Computed values

At the r2SCAN+SOC level, Au substituting for Mg in MgYCu (space group Pbcm) (1 in 8) shows a substitution energy of -1.4 eV. According to optB88-vdW, Si substituting for C (next to 3 Ta and 3 Zr) in Zr2TaC2N (space group P3m1) (1 in 8) (remark: doubtful: it includes the strain energy of another functional's geometry) has a substitution energy of 3.4 eV. At the MS0 level, Ge substituting for Rh in B2 RhAl (space group Pm-3m) (1 in 32) (remark: doubtful: it includes the strain energy of another functional's geometry) shows a substitution energy of 4.0 eV. According to HSE, Lu substituting for Ba in Ba2Nb5O9 (space group P4/mmm) (1 in 4) (remark: doubtful: it includes the strain energy of another functional's geometry) has a substitution energy of 2.1 eV. According to r²SCAN, a Bi-on-La substitution (Bi$_\text{La}$) in LaO$_4$Sb (space group C2/c, #15) (1 in 8) has a substitution energy of 6.4 eV.